DFT results

Crystal	Symmetry	Functional	Result
La2V2N3	C2/m	DFT (r2SCAN)	magnitude of the V quadrupole coupling constant 8.01 MHz; max. NQR freq. (V) 1.63 MHz
PtInTaO6	P42nm	DFT (r2SCAN)	calculated density 9.16 g/cc; signed distance to the hull of all other phases (positive above) 91 meV per atom; cohesive energy per atom 5.58 eV per atom